Simulation summary

- cubic SrCdTl₂ in Fm3̄m: r²SCAN Cd–Tl nearest-neighbor distance 3.33 Å, Sr–Tl nearest-neighbor distance 3.33 Å
- Ba3Au4Sn2 in C2/m: r²SCAN Au–Sn nearest-neighbor distance 2.72 Å, Ba–Au nearest-neighbor distance 3.55 Å